Computed values

Li3Ca2Sc3 [Amm2]
functional: DFT-LDA
conventional cell volume: 376.9 Å³
number of atoms in the cell: 16
volume per atom: 23.56 Å³

Mg2Cd2Zn2Se5S [C2, no. 5]
functional: SevenNet-0 (machine-learned potential)
cell volume V: 627.1 Å³
number of formula units Z: 2

CSi7 [R3m, no. 160]
functional: GGA-PBEsol
unit-cell volume (hexagonal axes): 420.2 Å³
number of atoms in the cell: 24

Zn2Bi [P6/mmm, no. 191]
functional: GGA-PBE
unit cell volume (3 atoms): 66.04 Å³
volume per atom: 22.01 Å³

ZrFe4Si2 [P42/mnm]
functional: PET-OMat-S (machine-learned potential)
unit-cell volume: 176.6 Å³
number of formula units Z: 2
volume per atom: 12.61 Å³

Au4Pb2As2PSb [Cm]
functional: GGA-PBEsol
unit cell volume (20 atoms): 491.2 Å³

Ti3NbN4 [P4/mmm, no. 123]
functional: GGA-PBE
volume of the unit cell (8 atoms): 79.37 Å³

SrPbN2 [I-42d]
functional: revM06
unit-cell volume: 287.8 Å³
number of formula units Z: 4

CoAu2AgIn2 [R3m]
functional: r²SCAN
unit cell volume (hexagonal axes, 18 atoms): 379.9 Å³

PdAl2Se4 [I-42m, no. 121]
functional: GGA-PBEsol
cell volume (Z = 2): 320.2 Å³

tetragonal Mn2B [I4/mcm]
functional: r²SCAN
unit cell volume (12 atoms): 110.3 Å³
volume per atom: 9.190 Å³

Ca3FeRhO6 [R-3c]
functional: HSE
conventional cell volume (hexagonal axes, 66 atoms): 779.5 Å³

Ag2TeI4 [I4/m, no. 87]
functional: GGA-PBEsol
cell volume V (Z = 2): 484.7 Å³

TaF5 [C2/c, no. 15]
functional: r2SCAN+rVV10
conventional cell volume: 320.9 Å³
number of formula units Z: 4

RuCoAl2 [P4/mmm, no. 123]
functional: GGA-PBEsol
cell volume V: 49.14 Å³
number of atoms in the cell: 4
volume per atom: 12.29 Å³

Cu3Al5 [C2/m, no. 12]
functional: EAM (force field)
conventional cell volume: 214.4 Å³
number of atoms in the cell: 16
volume per atom: 13.40 Å³

Cs2Te [Fdd2]
functional: DFT-LDA
volume of the unit cell (24 atoms): 1178 Å³

MgAl2SnO6 [Pna21, no. 33]
functional: r²SCAN
cell volume: 418.8 Å³
number of formula units Z: 4

KPrSiSe4 [P21, no. 4]
functional: r²SCAN
cell volume: 412.9 Å³
number of atoms in the cell: 14

La2Zn3Hg3Si2 [C2, no. 5]
functional: HSE
cell volume: 422.6 Å³
number of atoms in the cell: 20

CeCo2P4 [I4/mmm]
functional: r²SCAN
cell volume V: 225.1 Å³
number of atoms in the cell: 14

PbHfO3 [R-3]
functional: GGA-PBE
unit-cell volume (hexagonal axes): 573.0 Å³
number of atoms in the cell: 30
volume per atom: 19.10 Å³

SrZnAgSn2 [I-4m2, no. 119]
functional: r2SCAN+D3(BJ)
unit cell volume: 245.8 Å³
number of atoms in the cell: 10

Mg6Rh8ZnCd [Cmmm, no. 65]
functional: GGA-PBEsol
unit-cell volume: 468.4 Å³
number of atoms in the cell: 32